Calculated properties

- Fe₄Zn [I4/m]: r²SCAN absorption of a small sphere in water (400 to 700 nm) 18 μm²/μm³, absorption of a small sphere in water (700 to 1350 nm) 5.7 μm²/μm³